{"compound": "LuTeF", "space_group": "R-3m", "method": "WC", "unit cell volume (hexagonal axes, Z = 6) [Å³]": 407.2}
{"compound": "tetragonal Ba3Si2O5Br4", "space_group": "P4212", "method": "r2SCAN meta-GGA", "unit cell volume [Å³]": 1468, "number of atoms in the cell": 56}
{"compound": "monoclinic BaCuTe2", "space_group": "P21/c", "method": "r2SCAN meta-GGA", "unit cell volume [Å³]": 487.0, "number of atoms in the cell": 16, "volume per atom [Å³]": 30.44}
{"compound": "orthorhombic Nb2O5 (niobium pentoxide)", "space_group": "Pmmn", "method": "MACE-MPA-0 (machine-learned potential)", "unit cell volume (Z = 2) [Å³]": 206.1}
{"compound": "hexagonal BeTi2N3", "space_group": "P63mc", "method": "r²SCAN+rVV10", "unit cell volume (Z = 2) [Å³]": 108.5}
{"compound": "monoclinic Hf2TiS4", "space_group": "C2/m", "method": "r2SCAN meta-GGA", "unit cell volume [Å³]": 265.0, "number of formula units Z": 2}
{"compound": "trigonal InGa3P4", "space_group": "P3m1", "method": "DFT (PBE)", "unit cell volume [Å³]": 177.8, "number of formula units Z": 1, "volume per atom [Å³]": 22.22}
{"compound": "trigonal HgBe2STe2", "space_group": "P3m1", "method": "DFT (PBEsol)", "unit cell volume (6 atoms) [Å³]": 138.2}
{"compound": "hexagonal magnesium diboride", "method": "r²SCAN+D3", "unit cell volume (Z = 1) [Å³]": 28.20}
{"compound": "rhombohedral AlNb3O6", "space_group": "R-3c", "method": "r2SCAN meta-GGA", "unit cell volume (hexagonal axes, Z = 6) [Å³]": 657.0}
{"compound": "cubic TiRe2Mo", "space_group": "Fm-3m", "method": "PET-OMat-S (machine-learned potential)", "unit cell volume [Å³]": 244.3, "number of atoms in the cell": 16}
{"compound": "tetragonal Co2B (dicobalt boride)", "space_group": "I4/mcm", "method": "MACE-MPA-0 (machine-learned potential)", "unit cell volume [Å³]": 103.5, "number of atoms in the cell": 12}
{"compound": "MoV", "space_group": "Pm-3m", "method": "DFT (PBEsol)", "unit cell volume [Å³]": 28.04, "number of atoms in the cell": 2}
{"compound": "demicheleite-(Br) (bismuth sulfobromide)", "space_group": "Pnma", "method": "DFT-LDA", "unit cell volume (Z = 4) [Å³]": 310.2}
{"compound": "orthorhombic Hg3SeTe2", "space_group": "C222", "method": "Stillinger-Weber (force field)", "unit cell volume (Z = 2) [Å³]": 355.6}
{"compound": "KSi2P3", "space_group": "C2/c", "method": "PBE0", "unit cell volume (Z = 16) [Å³]": 2176}
{"compound": "rhombohedral Mg4AuCu2Ga", "space_group": "R-3m", "method": "SOGGA", "unit cell volume (hexagonal axes) [Å³]": 390.0, "number of atoms in the cell": 24}
{"compound": "orthorhombic CaCu3Al5", "space_group": "Cmcm", "method": "r2SCAN meta-GGA", "unit cell volume (36 atoms) [Å³]": 618.1}
{"compound": "Bi4SiTe7", "space_group": "P-3m1", "method": "r²SCAN+rVV10", "unit cell volume (12 atoms) [Å³]": 399.0}
{"compound": "tetragonal Ta5Nb4", "space_group": "I4/mmm", "method": "PET-OMat-S (machine-learned potential)", "unit cell volume (18 atoms) [Å³]": 328.9}
{"compound": "orthorhombic EuGe", "space_group": "Cmcm", "method": "r2SCAN meta-GGA", "unit cell volume (Z = 4) [Å³]": 209.2}
{"compound": "trigonal SnGe4Si", "space_group": "P3m1", "method": "r2SCAN meta-GGA", "unit cell volume (Z = 1) [Å³]": 145.4}
{"compound": "Si5Ge3C2", "space_group": "Cm", "method": "GFN1-xTB (tight binding)", "unit cell volume [Å³]": 356.4, "number of formula units Z": 2, "volume per atom [Å³]": 17.82}
{"compound": "HgAlInSe4", "space_group": "C2", "method": "DFT (PBEsol)", "unit cell volume [Å³]": 380.0, "number of atoms in the cell": 14}
{"compound": "rhombohedral PbHgSeTe", "space_group": "R3m", "method": "DFT (PBEsol)", "unit cell volume (hexagonal axes, Z = 3) [Å³]": 332.0, "volume per atom [Å³]": 27.67}
{"compound": "trigonal MgLaNi2Si2", "space_group": "P-3m1", "method": "GAM", "unit cell volume (6 atoms) [Å³]": 99.01, "volume per atom [Å³]": 16.50}
{"compound": "rhombohedral K3CuTe2", "space_group": "R-3c", "method": "r²SCAN+rVV10", "unit cell volume (hexagonal axes, 36 atoms) [Å³]": 1430}
{"compound": "monoclinic Mn2PI", "space_group": "Cm", "method": "DFT (PBE)", "unit cell volume [Å³]": 172.9, "number of atoms in the cell": 8}
{"compound": "orthorhombic MgGe2O5", "space_group": "Cmcm", "method": "HSE06 hybrid DFT", "unit cell volume [Å³]": 337.0, "number of formula units Z": 4}
{"compound": "hexagonal NaBaP", "space_group": "P63/mmc", "method": "r²SCAN+rVV10", "unit cell volume (Z = 2) [Å³]": 168.6}
{"compound": "rhombohedral KPaAs2", "space_group": "R-3m", "method": "r²SCAN+rVV10", "unit cell volume (hexagonal axes, 12 atoms) [Å³]": 353.4}
{"compound": "rhombohedral In6GaP7", "space_group": "R3m", "method": "r²SCAN50", "unit cell volume (hexagonal axes, Z = 3) [Å³]": 1017}